First-principles data

Crystal, Symmetry, Case, Functional, Remark, Result
tetragonal ordered Cd0.5Zn0.5Se, "P-4m2, #115", "selenium-site vacancy, in the growth that favours it most", r²SCAN+rVV10 with HSE06 band edges, further charges may be stable, formation energy with Fermi level at valence band top (charge +2) -0.13 eV; formation energy with Fermi level at valence band top (charge +1) 0.97 eV; formation energy with Fermi level at valence band top (charge 0) 1.48 eV
monoclinic zirconium triselenide, "P21/m, #11", "antimony atom occupying a selenium lattice site, site 2e at 0.61 0.25 0.83, in the growth that favours it most", r²SCAN+rVV10 with HSE06 band edges, -, formation energy with Fermi level at valence band top (charge +3) 1.14 eV; formation energy with Fermi level at valence band top (charge +2) 1.16 eV; formation energy with Fermi level at valence band top (charge +1) 1.30 eV; formation energy with Fermi level at valence band top (charge 0) 1.60 eV; formation energy with Fermi level at valence band top (charge -1) 2.32 eV
CuNbS3, Pnma, "Nb on Cu's site, in the growth that favours it most", r²SCAN with HSE06 band edges, further charges may be stable, formation energy with Fermi level at valence band top (charge +3) -0.32 eV; formation energy with Fermi level at valence band top (charge +2) 0.35 eV; formation energy with Fermi level at valence band top (charge +1) 0.91 eV; formation energy with Fermi level at valence band top (charge 0) 1.71 eV
tetragonal ordered Hg0.25Cd0.75Te, "P-4m2, #115", "interstitial cadmium, in the growth that favours it most", r²SCAN+rVV10 with HSE06 band edges, -, formation energy with Fermi level at valence band top (charge +2) 0.13 eV; formation energy with Fermi level at valence band top (charge +1) 1.22 eV; formation energy with Fermi level at valence band top (charge 0) 2.32 eV
rhombohedral ordered Mg0.8Hg0.2S, "R3m, #160", "lithium atom occupying a magnesium lattice site, site 3a at 0 0 0, in the growth that favours it most", r²SCAN with HSE06 band edges, -, formation energy with Fermi level at valence band top (charge +1) 0.98 eV; formation energy with Fermi level at valence band top (charge 0) 0.86 eV; formation energy with Fermi level at valence band top (charge -1) 1.24 eV
AgGaGeS4, I-4, "S vacancy, in the growth that favours it most", r²SCAN with HSE06 band edges, -, formation energy with Fermi level at valence band top (charge +2) -0.05 eV; formation energy with Fermi level at valence band top (charge +1) 1.19 eV; formation energy with Fermi level at valence band top (charge 0) 1.53 eV; formation energy with Fermi level at valence band top (charge -1) 3.42 eV; formation energy with Fermi level at valence band top (charge -2) 5.94 eV
monoclinic YSc5N6, "C2/m, #12", "hydrogen in an interstitial position, in the growth that favours it most", r²SCAN with HSE06 band edges, -, formation energy with Fermi level at valence band top (charge +1) 0.46 eV; formation energy with Fermi level at valence band top (charge 0) 1.41 eV
orthorhombic Cu2CdSiS4, "Pmn21, #31", "antisite silicon on the copper sublattice, in the growth that favours it most", r²SCAN with HSE06 band edges, -, formation energy with Fermi level at valence band top (charge +3) 0.61 eV; formation energy with Fermi level at valence band top (charge +2) 1.27 eV; formation energy with Fermi level at valence band top (charge +1) 1.54 eV; formation energy with Fermi level at valence band top (charge 0) 3.51 eV; formation energy with Fermi level at valence band top (charge -1) 4.80 eV; formation energy with Fermi level at valence band top (charge -2) 7.36 eV
tetragonal Rb5LiO2Te, "P4/mmm, #123", "nitrogen atom occupying a tellurium lattice site, in the growth that favours it most", r²SCAN+rVV10 with HSE06 band edges, further charges may be stable, formation energy with Fermi level at valence band top (charge +1) 2.15 eV; formation energy with Fermi level at valence band top (charge 0) 3.03 eV
monoclinic Ba3Ca2Si2N6, "C2/c, #15", "barium-site vacancy, site 8f at 0.06 0.24 0.99, in the growth that favours it most", r²SCAN with HSE06 band edges, further charges may be stable, formation energy with Fermi level at valence band top (charge -1) 4.29 eV; formation energy with Fermi level at valence band top (charge -2) 5.05 eV
triclinic potassium orthostannate, "P-1, #2", "chlorine atom occupying an oxygen lattice site, site 2i at 0.13 0.66 0.58, in the growth that favours it most", r²SCAN with HSE06 band edges, -, formation energy with Fermi level at valence band top (charge -1) 5.70 eV
chalcopyrite-type BeSiP2, -, "carbon atom occupying a phosphorus lattice site, in the growth that favours it most", r²SCAN with HSE06 band edges, -, formation energy with Fermi level at valence band top (charge 0) 2.45 eV; formation energy with Fermi level at valence band top (charge -1) 2.54 eV
zircon-type erbium orthophosphate, -, "interstitial erbium, in the growth that favours it most", r²SCAN with HSE06 band edges, -, formation energy with Fermi level at valence band top (charge -3) 26.70 eV
tetragonal ordered Sr0.5Ca0.5Se, "P4/nmm, #129", "bromine atom occupying a selenium lattice site, site 2c at 0.25 0.25 0.38, in the growth that favours it most", r²SCAN+rVV10 with HSE06 band edges, further charges may be stable, formation energy with Fermi level at valence band top (charge +1) -2.78 eV; formation energy with Fermi level at valence band top (charge 0) 0.17 eV
AlAsO4, P3121, "Mo on As's site, in the growth that favours it most", r²SCAN with HSE06 band edges, -, formation energy with Fermi level at valence band top (charge +1) -2.61 eV; formation energy with Fermi level at valence band top (charge 0) 1.72 eV; formation energy with Fermi level at valence band top (charge -1) 8.07 eV
orthorhombic Ag2Zr(SeO3)2F2, "Cmce, #64", "nitrogen atom occupying an oxygen lattice site, site 8f at 0 0.24 0.92, in equilibrium with the phases into which the crystal would decompose", r²SCAN with HSE06 band edges, -, formation energy with Fermi level at valence band top (charge -1) 4.92 eV